First-principles data

Task: estimate the r²SCAN+rVV10 result for Ba2SrTe2 in P4/mbm.
Answer: volume-normalised absorption cross-section of a small spherical particle in water over 400–700 nm 10 μm²/μm³ and volume-normalised absorption cross-section of a small spherical particle in water over 700–1350 nm 10 μm²/μm³

Q: What does PBEsol give for Rb2KTlBr4 in P2/m (remark: without LO-TO splitting)?
A: The maximum zone-center phonon frequency (no LO-TO splitting) is 117 cm^-1.

Task: estimate the r²SCAN with HSE06 band edges result for the point defect Ho_Te in α-TeO2 (in the growth that favours it most).
Answer: defect formation enthalpy with the Fermi energy at midgap 1.04 eV

Q: What does r²SCAN+rVV10 with HSE06 band edges give for the point defect Fe_Ge in Ba2GeTe2Se2 in P2_1/m (in the growth that favours it most)?
A: The defect formation enthalpy with the Fermi energy at midgap is 0.17 eV.